Calculated properties

RbFePdF6 [R-3m] by r2SCAN+U => max. atomic moment 4.01 Bohr magnetons, magnetic polarization J 0.00 T, energy of the lowest non-ferromagnetic order relative to the ferromagnetic state -73 meV per magnetic atom
Ni9O10 [C2/m] by r2SCAN+U => max. atomic moment 1.67 Bohr magnetons, modulus of the electron spin polarization P(E_F) 100 %, energy of the lowest non-ferromagnetic order relative to the ferromagnetic state -60 meV per magnetic atom
GdAg2 [Imma] by r2SCAN => max. atomic moment 7.28 Bohr magnetons, magnetic polarization J 1.34 T, modulus of the electron spin polarization P(E_F) 10 %, energy of the lowest non-ferromagnetic order relative to the ferromagnetic state 4 meV per magnetic atom
barium monoferrite (BaFe2S4) by r2SCAN => max. atomic moment 3.16 Bohr magnetons, magnetic polarization J 0.00 T